DFT results

- Heusler AlCo₂Ti in Fm3̄m, cubic: TM unit-cell volume (Z = 4) 193.0 Å³
- Hf₂N₅Nb₂Si in Immm, orthorhombic: PBEsol volume of the unit cell 207.6 Å³, number of formula units Z 2
- AuPd in Pm3̄m, cubic: MACE-MPA-0 (machine-learned potential) unit cell volume (Z = 1) 33.75 Å³
- CuF₆Ge in R3̄, rhombohedral: PBEsol unit cell volume (hexagonal axes, Z = 3) 286.4 Å³
- alpha-titanium in P6₃/mmc, hexagonal: PBEsol conventional cell volume (2 atoms) 33.44 Å³, volume per atom 16.72 Å³
- AsCsF₆Rb₂ in R3, rhombohedral: CAM-B3LYP unit cell volume (hexagonal axes, Z = 3) 636.6 Å³
- GeO₆TeTl₂ in R3, rhombohedral: HSE06 unit cell volume (hexagonal axes, Z = 3) 583.8 Å³
- MoFe4 in I4/mmm: r2SCAN (remark: doubtful) cell volume V (10 atoms) 123.8 Å³
- Sn2SiGeO8 in P1: PBE unit cell volume 239.0 Å³, number of formula units Z 1, volume per atom 19.92 Å³
- LiCd2GaS4 in I-42m: PBEsol volume of the conventional unit cell (16 atoms) 357.8 Å³
- Fe₃La₂Si₆Y in C2/m, monoclinic: r2SCAN cell volume 419.9 Å³, number of formula units Z 2, volume per atom 17.50 Å³
- GeHfO₈Si₂ in Imm2, orthorhombic: SevenNet-l3i5 (machine-learned potential) volume of the unit cell 231.4 Å³, number of formula units Z 2, volume per atom 9.641 Å³